DFT results

C40 CrSi2 [P6_222, hexagonal] (for T = 600 K) was studied in DFT-r2SCAN, where its wavenumber below which vibrational modes carry 50% of the heat current equals 175 cm⁻¹ and its wavenumber below which vibrational modes carry 90% of the heat current equals 344 cm⁻¹.
Within r2SCAN+U, InVO5P [P-1, triclinic] (for T = 600 K) is found to have a wavenumber below which vibrational modes carry 50% of the heat current of 59 cm⁻¹ and a wavenumber below which vibrational modes carry 90% of the heat current of 273 cm⁻¹.
SnZrMn2O6 [R3, rhombohedral] (for T = 600 K) was studied in r2SCAN+U, where its wavenumber below which vibrational modes carry 50% of the heat current equals 65 cm⁻¹ and its wavenumber below which vibrational modes carry 90% of the heat current equals 188 cm⁻¹.
U2CoO6 [P321, trigonal] (for T = 300 K) was studied in r2SCAN+U, where its wavenumber below which vibrational modes carry 50% of the heat current equals 43 cm⁻¹ and its wavenumber below which vibrational modes carry 90% of the heat current equals 110 cm⁻¹.